DFT results

Within r2SCAN+U, Ni2Sc2O7 in Fd-3m (300 K) is found to have a phononic part of the thermal conductivity of 12 W m-1 K-1, a lattice thermal conductivity without isotope scattering of 12 W m-1 K-1, a lattice thermal conductivity κ_L for 100 nm grains of 6.4 W m-1 K-1, a thermal diffusivity α (lattice only) of 3.8 mm²/s, a C_V of 3.05 MJ/(m³ K) and a heat-capacity-weighted anharmonic phonon linewidth as a percentage of frequency of 2.2. TlBa3US6 in R-3c (300 K) was studied in r2SCAN+rVV10, where its κ_L along a equals 1.0 W m-1 K-1, its lattice thermal conductivity along the b axis equals 1.0 W m-1 K-1 and its LTC along the c-axis equals 1.2 W m-1 K-1. BaSr3Ge2 in Pmc21 (600 K) was studied in r²SCAN, where its phononic part of the thermal conductivity equals 0.54 W m-1 K-1, its lattice thermal conductivity without isotope scattering equals 0.54 W m-1 K-1, its lattice thermal conductivity κ_L for 100 nm grains equals 0.50 W m-1 K-1, its thermal diffusivity α (lattice only) equals 0.46 mm²/s, its C_V equals 1.17 MJ/(m³ K) and its heat-capacity-weighted anharmonic phonon linewidth as a percentage of frequency equals 6.4. Within r2SCAN+rVV10, Ba2CaIn2As4 in C2/m (300 K) is found to have a κ_L along a of 1.3 W m-1 K-1, a lattice thermal conductivity along the b axis of 2.1 W m-1 K-1 and a LTC along the c-axis of 1.2 W m-1 K-1. Within r2SCAN+rVV10, Ho2CdS4 in Fd-3m (at 600 K) is found to have a phononic part of the thermal conductivity of 2.7 W m-1 K-1, a lattice thermal conductivity without isotope scattering of 2.7 W m-1 K-1, a lattice thermal conductivity κ_L for 100 nm grains of 1.5 W m-1 K-1, a thermal diffusivity α (lattice only) of 1.6 mm²/s, a C_V of 1.64 MJ/(m³ K) and a heat-capacity-weighted anharmonic phonon linewidth as a percentage of frequency of 3.8. ussingite (Na2AlSi3O8(OH)) (300 K) was studied in r²SCAN, where its κ_L along a equals 2.4 W m-1 K-1, its lattice thermal conductivity along the b axis equals 2.3 W m-1 K-1 and its LTC along the c-axis equals 2.0 W m-1 K-1. Within r2SCAN+rVV10, LaZnSbS in R-3m (300 K) is found to have a phononic part of the thermal conductivity of 2.5 W m-1 K-1, a lattice thermal conductivity without isotope scattering of 2.5 W m-1 K-1, a lattice thermal conductivity κ_L for 100 nm grains of 1.8 W m-1 K-1, a thermal diffusivity α (lattice only) of 1.7 mm²/s, a C_V of 1.49 MJ/(m³ K) and a heat-capacity-weighted anharmonic phonon linewidth as a percentage of frequency of 2.3. Within r2SCAN+U, ZnFeGaO4 in Imma (600 K) is found to have a phononic part of the thermal conductivity of 9.1 W m-1 K-1, a lattice thermal conductivity without isotope scattering of 9.2 W m-1 K-1, a lattice thermal conductivity κ_L for 100 nm grains of 5.4 W m-1 K-1, a thermal diffusivity α (lattice only) of 2.5 mm²/s, a C_V of 3.65 MJ/(m³ K) and a heat-capacity-weighted anharmonic phonon linewidth as a percentage of frequency of 3.9. GaMoO3 in C2/c (at 300 K) was studied in r2SCAN+U, where its κ_L along a equals 15 W m-1 K-1, its lattice thermal conductivity along the b axis equals 12 W m-1 K-1 and its LTC along the c-axis equals 17 W m-1 K-1. Within r²SCAN, HfO2 in Pca21 (at 600 K) is found to have a κ_L along a of 5.2 W m-1 K-1, a lattice thermal conductivity along the b axis of 5.1 W m-1 K-1 and a LTC along the c-axis of 6.1 W m-1 K-1. strontium hydride bromide (SrHBr) in P4/nmm (300 K) was studied in r²SCAN, where its κ_L along a equals 4.0 W m-1 K-1, its lattice thermal conductivity along the b axis equals 4.0 W m-1 K-1 and its LTC along the c-axis equals 2.4 W m-1 K-1. gallium orthotantalate (GaTaO4) in C2/m (300 K) was studied in r²SCAN, where its κ_L along a equals 6.2 W m-1 K-1, its lattice thermal conductivity along the b axis equals 8.4 W m-1 K-1 and its LTC along the c-axis equals 7.1 W m-1 K-1. Within r2SCAN+U, NiP2O6 in C2/c (at 600 K) is found to have a phononic part of the thermal conductivity of 4.0 W m-1 K-1, a lattice thermal conductivity without isotope scattering of 4.0 W m-1 K-1, a lattice thermal conductivity κ_L for 100 nm grains of 3.5 W m-1 K-1, a thermal diffusivity α (lattice only) of 1.3 mm²/s, a C_V of 3.16 MJ/(m³ K) and a heat-capacity-weighted anharmonic phonon linewidth as a percentage of frequency of 3.2. Within r2SCAN+U, NiCo2SiO4 in Cm (at 600 K) is found to have a phononic part of the thermal conductivity of 3.8 W m-1 K-1, a lattice thermal conductivity without isotope scattering of 3.9 W m-1 K-1, a lattice thermal conductivity κ_L for 100 nm grains of 3.1 W m-1 K-1, a thermal diffusivity α (lattice only) of 1.2 mm²/s, a C_V of 3.34 MJ/(m³ K) and a heat-capacity-weighted anharmonic phonon linewidth as a percentage of frequency of 4.6. Within r²SCAN, barium platinate (BaPtO3) in P63mc (300 K) is found to have a phononic part of the thermal conductivity of 10 W m-1 K-1, a lattice thermal conductivity without isotope scattering of 10 W m-1 K-1, a lattice thermal conductivity κ_L for 100 nm grains of 8.0 W m-1 K-1, a thermal diffusivity α (lattice only) of 4.8 mm²/s, a C_V of 2.10 MJ/(m³ K) and a heat-capacity-weighted anharmonic phonon linewidth as a percentage of frequency of 1.5. chromium antimony triselenide (CrSbSe3) in P21/m (300 K) was studied in r2SCAN+rVV10, where its κ_L along a equals 5.4 W m-1 K-1, its lattice thermal conductivity along the b axis equals 8.6 W m-1 K-1 and its LTC along the c-axis equals 1.1 W m-1 K-1.